Task: estimate the DFT (r2SCAN) result for hexagonal Sc2Zn6Sn3 (P-62m, No. 189).
Answer: energy above the hull (EAH) 145 meV/atom, cohesive energy 2.58 eV/atom, D(E_F) 0.22 per eV per atom, Sommerfeld constant without mass enhancement 5.7 mJ/(mol K²), ρ 6.53 g/cm³ and formation energy per atom including spin-orbit coupling -0.156 eV/atom

Q: What does DFT (r2SCAN) give for monoclinic Ba2CuIn3 (Cm, No. 8)?
A: The energy above the hull (EAH) is 88 meV/atom, the cohesive energy is 2.96 eV/atom, the D(E_F) is 0.69 per eV per atom, the Sommerfeld constant without mass enhancement is 9.78 mJ/(mol K²) and the ρ is 6.26 g/cm³.

Q: What does DFT (r2SCAN) give for Ni3Ge2 (Pnma)?
A: The energy above the hull (EAH) is 0.0 meV/atom, the cohesive energy is 4.61 eV/atom, the D(E_F) is 0.56 per eV per atom, the Sommerfeld constant without mass enhancement is 6.65 mJ/(mol K²) and the ρ is 8.54 g/cm³.

Task: estimate the r2SCAN+rVV10 result for monoclinic CePu2Br6 (C2/m, No. 12).
Answer: energy above the hull (EAH) 59 meV/atom, cohesive energy 4.12 eV/atom, D(E_F) 0.64 per eV per atom, Sommerfeld constant without mass enhancement 13.50 mJ/(mol K²) and ρ 6.33 g/cm³

Q: What does DFT (r2SCAN) give for V2CuAl (P21/m)?
A: The energy above the hull (EAH) is 80 meV/atom, the cohesive energy is 4.38 eV/atom, the D(E_F) is 0.54 per eV per atom, the Sommerfeld constant without mass enhancement is 5.08 mJ/(mol K²) and the ρ is 6.06 g/cm³.

Q: What does DFT (r2SCAN) give for orthorhombic Pt2HfGe (Cmcm, No. 63)?
A: The energy above the hull (EAH) is 100 meV/atom, the cohesive energy is 6.30 eV/atom, the D(E_F) is 0.42 per eV per atom, the Sommerfeld constant without mass enhancement is 3.92 mJ/(mol K²), the ρ is 15.99 g/cm³ and the formation energy per atom including spin-orbit coupling is -0.874 eV/atom.

Q: What does DFT (r2SCAN) give for hexagonal HfPo (P6_3/mmc, No. 194)?
A: The energy above the hull (EAH) is 362 meV/atom, the cohesive energy is 4.44 eV/atom, the D(E_F) is 0.28 per eV per atom, the Sommerfeld constant without mass enhancement is 1.30 mJ/(mol K²), the ρ is 12.68 g/cm³ and the formation energy per atom including spin-orbit coupling is -0.056 eV/atom.

Task: estimate the DFT (r2SCAN) result for Mg3Au (P63/mmc).
Answer: energy above the hull (EAH) 19 meV/atom, cohesive energy 2.55 eV/atom, D(E_F) 0.27 per eV per atom, Sommerfeld constant without mass enhancement 2.60 mJ/(mol K²), ρ 5.60 g/cm³ and formation energy per atom including spin-orbit coupling -0.437 eV/atom

Task: estimate the DFT (r2SCAN) result for monoclinic Pd6AgZn (C2/m, No. 12).
Answer: energy above the hull (EAH) 13 meV/atom, cohesive energy 3.81 eV/atom, D(E_F) 0.84 per eV per atom, Sommerfeld constant without mass enhancement 15.92 mJ/(mol K²) and ρ 11.24 g/cm³

Q: What does DFT (r2SCAN) give for tetragonal Hf3Pd12In (P4/mmm, No. 123)?
A: The energy above the hull (EAH) is 0.0 meV/atom, the cohesive energy is 5.23 eV/atom, the D(E_F) is 0.13 per eV per atom, the Sommerfeld constant without mass enhancement is 5.0 mJ/(mol K²), the ρ is 12.64 g/cm³ and the formation energy per atom including spin-orbit coupling is -0.809 eV/atom.

Q: What does DFT (r2SCAN) give for orthorhombic CaV4O10 (Pmm2, No. 25)?
A: The energy above the hull (EAH) is 41 meV/atom, the cohesive energy is 5.98 eV/atom, the D(E_F) is 0.29 per eV per atom, the Sommerfeld constant without mass enhancement is 10.3 mJ/(mol K²) and the ρ is 3.49 g/cm³.

Q: What does r2SCAN+U give for cubic CaAg3Ni4O12 (Im-3, No. 204)?
A: The energy above the hull (EAH) is 46 meV/atom, the D(E_F) is 0.20 per eV per atom, the Sommerfeld constant without mass enhancement is 9.2 mJ/(mol K²) and the ρ is 6.60 g/cm³.

Q: What does DFT (r2SCAN) give for orthorhombic Rh4Pt3 (Imm2, No. 44)?
A: The energy above the hull (EAH) is 11 meV/atom, the cohesive energy is 5.56 eV/atom, the D(E_F) is 1.49 per eV per atom, the Sommerfeld constant without mass enhancement is 24.57 mJ/(mol K²), the ρ is 16.42 g/cm³ and the formation energy per atom including spin-orbit coupling is -0.020 eV/atom.

Q: What does DFT (r2SCAN) give for orthorhombic ZrTi2N (Cmmm, No. 65)?
A: The energy above the hull (EAH) is 0.0 meV/atom, the cohesive energy is 6.07 eV/atom, the D(E_F) is 0.37 per eV per atom, the Sommerfeld constant without mass enhancement is 3.48 mJ/(mol K²) and the ρ is 5.51 g/cm³.

Task: estimate the r2SCAN+rVV10 result for monoclinic Ba3Y4Te8 (C2/m, No. 12).
Answer: energy above the hull (EAH) 133 meV/atom, cohesive energy 4.66 eV/atom, D(E_F) 0.32 per eV per atom, Sommerfeld constant without mass enhancement 11.2 mJ/(mol K²), ρ 5.38 g/cm³ and formation energy per atom including spin-orbit coupling -1.712 eV/atom

Q: What does DFT (r2SCAN) give for tetragonal FeIr4Zn2Sn (P4/mmm, No. 123)?
A: The energy above the hull (EAH) is 30 meV/atom, the cohesive energy is 5.14 eV/atom, the D(E_F) is 0.19 per eV per atom, the Sommerfeld constant without mass enhancement is 3.52 mJ/(mol K²), the ρ is 15.55 g/cm³ and the formation energy per atom including spin-orbit coupling is -0.190 eV/atom.

Q: What does DFT (r2SCAN) give for Ba4PtAu (P4/mmm)?
A: The energy above the hull (EAH) is 36 meV/atom, the cohesive energy is 3.49 eV/atom, the D(E_F) is 0.54 per eV per atom, the Sommerfeld constant without mass enhancement is 7.68 mJ/(mol K²), the ρ is 6.62 g/cm³ and the formation energy per atom including spin-orbit coupling is -0.596 eV/atom.

Task: estimate the DFT (r2SCAN) result for monoclinic PaNp5S6 (C2/m, No. 12).
Answer: energy above the hull (EAH) 2 meV/atom, cohesive energy 5.84 eV/atom, D(E_F) 0.61 per eV per atom, Sommerfeld constant without mass enhancement 17.3 mJ/(mol K²), ρ 10.05 g/cm³ and formation energy per atom including spin-orbit coupling -1.949 eV/atom

Q: What does r2SCAN+U+rVV10 give for RbCaFe2Cl8 (C2/m)?
A: The energy above the hull (EAH) is 88 meV/atom, the D(E_F) is 0.72 per eV per atom, the Sommerfeld constant without mass enhancement is 20.4 mJ/(mol K²) and the ρ is 2.48 g/cm³.

Q: What does DFT (r2SCAN) give for hexagonal V4SiC3 (P6_3/mmc, No. 194)?
A: The energy above the hull (EAH) is 66 meV/atom, the cohesive energy is 6.34 eV/atom, the D(E_F) is 0.71 per eV per atom, the Sommerfeld constant without mass enhancement is 13.44 mJ/(mol K²) and the ρ is 5.52 g/cm³.

Task: estimate the DFT (r2SCAN) result for monoclinic Ca2Ir2GaSn3 (Cm, No. 8).
Answer: energy above the hull (EAH) 10 meV/atom, cohesive energy 4.51 eV/atom, D(E_F) 0.40 per eV per atom, Sommerfeld constant without mass enhancement 7.60 mJ/(mol K²), ρ 8.60 g/cm³ and formation energy per atom including spin-orbit coupling -0.626 eV/atom

Task: estimate the DFT (r2SCAN) result for tetragonal Pt9AgIn2 (P4/mmm, No. 123).
Answer: energy above the hull (EAH) 31 meV/atom, cohesive energy 5.17 eV/atom, D(E_F) 1.00 per eV per atom, Sommerfeld constant without mass enhancement 28.4 mJ/(mol K²), ρ 18.09 g/cm³ and formation energy per atom including spin-orbit coupling -0.245 eV/atom

Task: estimate the DFT (r2SCAN) result for tetragonal CaYPd (I4mm, No. 107).
Answer: energy above the hull (EAH) 100 meV/atom, cohesive energy 3.95 eV/atom, D(E_F) 0.73 per eV per atom, Sommerfeld constant without mass enhancement 5.19 mJ/(mol K²) and ρ 4.77 g/cm³

Task: estimate the DFT (r2SCAN) result for triclinic TiV5 (P-1, No. 2).
Answer: energy above the hull (EAH) 38 meV/atom, cohesive energy 4.64 eV/atom, D(E_F) 1.01 per eV per atom, Sommerfeld constant without mass enhancement 14.34 mJ/(mol K²) and ρ 5.99 g/cm³

Q: What does r2SCAN+rVV10 give for rhombohedral PaHIBr (R3m, No. 160)?
A: The energy above the hull (EAH) is 5 meV/atom, the cohesive energy is 4.15 eV/atom, the D(E_F) is 0.05 per eV per atom, the Sommerfeld constant without mass enhancement is 0.52 mJ/(mol K²), the ρ is 7.21 g/cm³ and the formation energy per atom including spin-orbit coupling is -1.094 eV/atom.

Task: estimate the DFT (r2SCAN) result for CaCuAu3 (I4mm).
Answer: energy above the hull (EAH) 91 meV/atom, cohesive energy 3.65 eV/atom, D(E_F) 0.40 per eV per atom, Sommerfeld constant without mass enhancement 4.75 mJ/(mol K²), ρ 11.6 g/cm³ and formation energy per atom including spin-orbit coupling -0.409 eV/atom

Q: What does r2SCAN+rVV10 give for hexagonal KTaSe3 (P6_3mc, No. 186)?
A: The energy above the hull (EAH) is 21 meV/atom, the cohesive energy is 4.55 eV/atom, the D(E_F) is 0.12 per eV per atom, the Sommerfeld constant without mass enhancement is 1.40 mJ/(mol K²), the ρ is 5.49 g/cm³ and the formation energy per atom including spin-orbit coupling is -1.079 eV/atom.

Q: What does DFT (r2SCAN) give for hexagonal NiAuSe2 (P6_3/mmc, No. 194)?
A: The energy above the hull (EAH) is 20 meV/atom, the cohesive energy is 3.52 eV/atom, the D(E_F) is 0.30 per eV per atom, the Sommerfeld constant without mass enhancement is 2.80 mJ/(mol K²), the ρ is 8.40 g/cm³ and the formation energy per atom including spin-orbit coupling is -0.228 eV/atom.

Q: What does DFT (r2SCAN) give for tetragonal Ta8Co (I4/mmm, No. 139)?
A: The energy above the hull (EAH) is 53 meV/atom, the cohesive energy is 7.61 eV/atom, the D(E_F) is 0.87 per eV per atom, the Sommerfeld constant without mass enhancement is 18.36 mJ/(mol K²), the ρ is 16.12 g/cm³ and the formation energy per atom including spin-orbit coupling is -0.016 eV/atom.

Task: estimate the DFT (r2SCAN) result for V2MnIr (F-43m).
Answer: energy above the hull (EAH) 0.0 meV/atom, cohesive energy 5.42 eV/atom, D(E_F) 0.10 per eV per atom, Sommerfeld constant without mass enhancement 0.88 mJ/(mol K²), ρ 10.62 g/cm³ and formation energy per atom including spin-orbit coupling -0.500 eV/atom

Task: estimate the DFT (r2SCAN) result for tetragonal Au2AgAl (I4/mmm, No. 139).
Answer: energy above the hull (EAH) 63 meV/atom, cohesive energy 3.52 eV/atom, D(E_F) 0.25 per eV per atom, Sommerfeld constant without mass enhancement 2.36 mJ/(mol K²), ρ 13.14 g/cm³ and formation energy per atom including spin-orbit coupling -0.200 eV/atom

Q: What does DFT (r2SCAN) give for LaCo2Sb2 (P4/nmm)?
A: The energy above the hull (EAH) is 152 meV/atom, the cohesive energy is 4.19 eV/atom, the D(E_F) is 0.61 per eV per atom, the Sommerfeld constant without mass enhancement is 7.15 mJ/(mol K²), the ρ is 8.34 g/cm³ and the formation energy per atom including spin-orbit coupling is -0.498 eV/atom.